{"formula": "CsCr3S3", "sg": "No. 176", "xc": "DFT (r2SCAN)", "electron density of states mass [m_e]": 3.9, "effective density of conduction states at 300 K [per cm³]": 2e+20, "distance to the next conduction band of its spin [eV]": 0.01, "hole mass [m_e]": 9.2, "hole density of states mass [m_e]": 12, "effective density of valence states at 300 K [per cm³]": 1.1e+21}
{"formula": "BaCaMnSe3", "sg": "No. 63", "xc": "r2SCAN+rVV10", "electron density of states mass [m_e]": 0.60, "effective density of conduction states at 300 K [per cm³]": 1.2e+19, "distance to the next conduction band of its spin [eV]": 0.39, "hole mass [m_e]": 3.1, "hole density of states mass [m_e]": 6.5, "effective density of valence states at 300 K [per cm³]": 4.2e+20}